DFT (r2SCAN) gives ordered Zn$_{0.25}$Mg$_{0.75}$Se$_{0.25}$S$_{0.75}$ [Pmm2] a mean clamped-ion dielectric constant of 4.281 and an orientationally averaged refractive index in the long-wavelength limit of 2.069.
EV93 predicts that SrCaMgSe3 [C2/c] has a mean clamped-ion dielectric constant of 5.475 and an orientationally averaged refractive index in the long-wavelength limit of 2.340.